Formula  Space group  System  Functional  Volume [Å³ per atom]
Hf6Co16Si7  Fm-3m  -  DFT (r2SCAN)  12
cubic AsTe  Fm-3m  -  r2SCAN+rVV10  25
rhombohedral PbSrSbBr  R3m  -  DFT-LDA  33
triclinic Cu8Zn7Mo12O48  P1  -  r2SCAN+U  13
cubic MnSc2O4  Fd-3m  -  hybrid DFT (HSE06)  12
monoclinic Ca2NbMoO6  P21/c  -  r2SCAN+U  12
rhombohedral ReB3 (rhenium triboride)  R-3m  +1.5% equibiaxial strain in (0001)  SCAN+rVV10  9
IrPdSi2  Pmn21  -  optB88-vdW  15